Calculated properties

According to rVV10, tetragonal Mn4NiPd3 [I4/mmm] (remark: another spin order may be lower) has a total magnetic moment of 17.60 μB per formula unit.
At the GGA-PBEsol level, orthorhombic Co5V [Cmmm] (remark: doubtful) shows a total magnetic moment of 4.46 μB per formula unit.
According to HSE06, cubic Fe4MgTi [F-43m] (remark: doubtful) has a total magnetic moment of 8.41 μB per formula unit.
According to HSE06, tetragonal Cu2GeO4Zn [I-42d] has a total magnetic moment of 0.00 μB per formula unit.
At the r²SCAN level, Zr5MnSb2 [I4/mcm] shows a total magnetic moment of 0.00 μB per formula unit.
According to HSE06, hexagonal CrPt6W [P-6m2] (remark: another spin order may be lower) has a total magnetic moment of 4.09 μB per formula unit.
At the r²SCAN+rVV10 level, orthorhombic C6MnS [Amm2] shows a total magnetic moment of 0.00 μB per formula unit.
According to r²SCAN+rVV10, RbFe2Cl2F5 [P21/m] has a total magnetic moment of 0.00 μB per formula unit.
At the r²SCAN+D4 level, Sb3AsS6 [Pmc21] shows a total magnetic moment of 0.00 μB per formula unit.
According to WC, orthorhombic IrMn [Cmmm] (remark: not the ground state) has a total magnetic moment of 3.60 μB per formula unit.
According to r²SCAN, tetragonal BaGeIr2Sn [P4/nmm] has a total magnetic moment of 0.00 μB per formula unit.
At the r²SCAN level, orthorhombic Co2Ge2Ru4Si [Amm2] (remark: another spin order may be lower) shows a total magnetic moment of 5.79 μB per formula unit.
According to GGA-PBEsol, hexagonal Co3GeHf3Si2 [P-62m] (remark: doubtful) has a total magnetic moment of 0.00 μB per formula unit.
At the r²SCAN+rVV10 level, tetragonal AlIn3Sb4 [I-42m] shows a total magnetic moment of 0.00 μB per formula unit.
According to r²SCAN, trigonal As7Co5Zr6 [P3m1] has a total magnetic moment of 0.00 μB per formula unit.
According to SOGGA, tetragonal FeHfMg2Rh4 [P4/mmm] has a total magnetic moment of 4.29 μB per formula unit.